DFT results

rock-salt cesium hydride in Fm-3m, cubic by r2SCAN+rVV10 → cell volume V (8 atoms) 248.3 Å³
LiHf5 in P-62m, hexagonal by DFT (r2SCAN) → cell volume V (Z = 1) 128.2 Å³
BeAg2TiSe4 in I-4, tetragonal by DFT (r2SCAN) → cell volume V (Z = 2) 373.0 Å³, volume per atom 23.31 Å³
Y4RhAu3 in P4/mmm, tetragonal by DFT (r2SCAN) → cell volume V (8 atoms) 178.1 Å³, volume per atom 22.26 Å³
ordered Cd0.4Zn0.6Se in R3m, rhombohedral by PET-MAD-S 1.6 (machine-learned potential) → cell volume V (hexagonal axes, 30 atoms) 752.1 Å³
TiCoMo in Imma by PET-OMat-S (machine-learned potential) → cell volume V (Z = 4) 174.7 Å³
SnC3 in P-6m2, hexagonal by revPBE+D3(BJ) → cell volume V (Z = 1) 58.80 Å³, volume per atom 14.70 Å³
Ga8P3As4Sb in Pm, monoclinic by PET-OMat-S+D3(BJ) (machine-learned potential) → cell volume V (16 atoms) 360.8 Å³
Tb6ThSe8 in Cmmm by DFT (r2SCAN) → cell volume V (30 atoms) 766.5 Å³, volume per atom 25.55 Å³
B2 MgSc in Pm-3m, cubic by CHGNet 0.3.0 (machine-learned potential) → cell volume V 45.84 Å³, number of formula units Z 1
Ti3MoN2 in C2/m, monoclinic by PET-OMat-S (machine-learned potential) → cell volume V 301.3 Å³, number of atoms in the cell 24
SrPbZr2O6 in I-42m, tetragonal by MACE-MPA-0 (machine-learned potential) → cell volume V (20 atoms) 290.6 Å³
germanium in R-3m, rhombohedral by rev-vdW-DF2 → cell volume V (hexagonal axes) 282.5 Å³, number of atoms in the cell 12
SrLaFeO4 in Cmcm by PBE+U → cell volume V (28 atoms) 389.2 Å³, volume per atom 13.90 Å³
Ti2RhZn in Fm-3m by DFT (r2SCAN) → cell volume V 241.0 Å³, number of formula units Z 4, volume per atom 15.06 Å³
Ca6Sn5Si7O30 in P-1, triclinic by r2SCANh → cell volume V 565.0 Å³, number of atoms in the cell 48
SrMn2As2 in P-3m1 by DFT (PBEsol) (remark: not the ground state) → cell volume V (5 atoms) 98.11 Å³
Lu2MgTe4 in Fd-3m by r2SCAN+rVV10 → cell volume V (56 atoms) 1867 Å³, volume per atom 33.34 Å³
Mo2S3Se in P21/m, monoclinic by PET-MAD-S 1.6+D3(BJ) (machine-learned potential) → cell volume V 223.5 Å³, number of formula units Z 2
rock-salt ZnTe in Fm-3m by DFT (PBEsol) → cell volume V 179.9 Å³, number of formula units Z 4
AlGa2P3 in I-4m2, tetragonal by SevenNet-0 (machine-learned potential) → cell volume V 250.6 Å³, number of formula units Z 2
TlBi2 in P6/mmm by PET-OMAD-S (machine-learned potential) → cell volume V 91.20 Å³, number of atoms in the cell 3
Bi2RuFeO6 in R3, rhombohedral by CHGNet 0.3.0 (machine-learned potential) → cell volume V (hexagonal axes) 392.2 Å³, number of formula units Z 3
GeBi2Sb2Te7 in P3m1 by r2SCAN+rVV10+SOC → cell volume V (12 atoms) 390.0 Å³